Calculated properties

vdW-DF-cx gives the Mn-Sn compound Mn2Sn (space group P-62m, hexagonal) (FM ordering) a net moment of 2.06 μB/atom. When Mn2Sn (P63/mmc) is measured, the saturation moment per atom is 0.9 μB.
r2SCAN+U gives Ca2NiPtO6 (calcium nickel platinum oxide) (space group C2/m, monoclinic) a net moment of 0.00 μB/atom.
r²SCAN predicts that the Cr-Pd-In compound CrPd15In4 (space group P4/mmm, tetragonal) has a net moment of 0.00 μB/atom.
GGA-PBEsol gives ordered Ti0.75Hf0.25Mn (space group Fmmm, orthorhombic) a net moment of 0.34 μB/atom.
HSE gives KCa2Mo2O8(OH)·H2O (space group Cm, monoclinic) a net moment of 0.00 μB/atom.
r²SCAN predicts that V2P (vanadium phosphide) (space group Pnma, orthorhombic) has a net moment of 0.00 μB/atom.
PBEsol+SOC predicts that the Fe-Co compound Fe2Co (space group C2/m, monoclinic) has a net moment of 2.28 μB/atom.
r2SCAN+rVV10 gives C12H8Br2MnN4 (space group Pnnm, orthorhombic) a net moment of 0.00 μB/atom.
r2SCAN+rVV10 predicts that Zr5Te6 (zirconium telluride) (space group P-3m1, trigonal) has a net moment of 0.00 μB/atom.
r2SCANh gives CsAlO2 (space group Fd-3m) a net moment of 0.00 μB/atom.
r2SCAN+rVV10 predicts that ZnMnCr4Te8 (zinc manganese chromium telluride) (space group F-43m, cubic) has a net moment of 1.21 μB/atom.
r²SCAN predicts that BaInAlSi (barium indium aluminum silicide) (space group Cmcm, orthorhombic) has a net moment of 0.00 μB/atom.
PBE+U predicts that Li2FeGaF7 (lithium iron gallium fluoride) (space group Imma, orthorhombic) has a net moment of 0.00 μB/atom.
r²SCAN predicts that Rb2CdSnO4 (rubidium cadmium tin oxide) (space group I-4, tetragonal) has a net moment of 0.00 μB/atom.
r²SCAN predicts that Sr24Hf5SiO36 (space group P-3, trigonal) has a net moment of 0.00 μB/atom.
r²SCAN predicts that La8Cu3O16 (lanthanum copper oxide) (space group P-1, triclinic) has a net moment of 0.00 μB/atom.
r2SCAN+rVV10 gives InMo3Te3 (indium molybdenum telluride) (space group P6_3/m, hexagonal) a net moment of 0.00 μB/atom.
HSE06+D3 gives RuMo17S36 (ruthenium molybdenum sulfide) (space group Amm2, orthorhombic) a net moment of 0.00 μB/atom.
r²SCAN gives YCo2P2 (space group I4/mmm) a net moment of 0.00 μB/atom.
r²SCAN gives the Ba-Cu-Al compound Ba6Cu2Al (space group Immm, orthorhombic) a net moment of 0.01 μB/atom.
r²SCAN predicts that Ba4YBi2NbO12 (space group P2/m, monoclinic) has a net moment of 0.00 μB/atom.
r²SCAN gives the La-Ti-Pt-Zn compound LaTiPt2Zn (space group I-4m2, tetragonal) a net moment of 0.10 μB/atom.
rev-vdW-DF2 gives HfMoVTe6 (hafnium molybdenum vanadium telluride) (space group P3m1, trigonal) a net moment of 0.14 μB/atom.
HSE predicts that Cs4MnAs2S8 (space group P-1, triclinic) has a net moment of 0.00 μB/atom.